First-principles data

formula  space group  system  theory  remark  mean electron effective mass [electron masses]  experimental value
α-platinum(IV) oxide  P63mc, #186  -  r²SCAN+rVV10  -  0.99  -
lead promethium indium bromide PbPmInBr6  P-31c, #163  -  r²SCAN+rVV10  -  2.20  -
BaMgB2O5  C2, #5  -  HSE12s  -  0.53  -
Mg3ZnSeSTe2  Pmm2, #25  1 + 1 superlattice  r2SCAN  -  0.23  -
SrGeOsO6  C2, #5  -  r2SCAN  -  32.00  -
SiH3Cl (chlorosilane)  Cmc21, #36  -  r²SCAN+D3(BJ)  -  0.73  -
CdMg7S6Se2  P3m1, #156  -  optB88-vdW  -  0.29  -
FrRbNaSb  P-3m1  -  r²SCAN+rVV10  -  0.16  -
RbPbSbBr5Cl  P1  -  r2SCAN  -  0.69  -
KSbO3 (potassium metaantimonate)  R-3, #148  -  r2SCAN  -  0.46  -
antifluorite Na2Se  Fm-3m  -  r²SCAN+rVV10  -  0.27  -
RuGa2 intermetallic  Fddd, #70  +1% biaxial strain in the (001) plane  PBEsol  doubtful: the gap is so narrow that the bands may be inverted  2.36  -
theta-aluminium oxide  -  -  mBJ  doubtful: the differences between the cells may be largely numerical noise or rounding  0.43  -
silver cadmium oxide Ag2CdO4  I41/a, #88  -  r2SCAN  -  2.10  -
C9H15CoNO7P2  Cc  -  r²SCAN+rVV10  -  38.00  -
ordered Cd0.25Zn0.75O  Amm2, #38  -  r²SCAN+D3(BJ)  -  0.16  -
Te17Se12  P1, #1  -  r²SCAN+rVV10  -  1.80  -
sodium chromium vanadium selenide NaCr3V2Se8  C2/m, #12  -  r2SCAN  -  0.93  -
CaSO4 (calcium sulphate)  I41/amd, #141  -  r2SCAN  -  0.58  -
willemite-II Si3N4  I-43d  +0.5% biaxial strain in the (001) plane  GFN1-xTB (tight binding)  -  0.76  Si3N4 (amorphous): electron mass = 0.5 m_e (film, approximate value)
lithium manganese indium fluoride LiMnInF6  P42nm, #102  -  r²SCAN+U  -  0.58  -
lanthanum copper indium sulfide La2CuInS5  Cmc21, #36  -  r2SCAN  -  0.35  -
cesium cobalt molybdenum oxide Cs2Co2Mo3O12  P212121, #19  -  r²SCAN+U  -  23.00  -
CdHgSTe  Cm  -  HSE12  -  0.09  -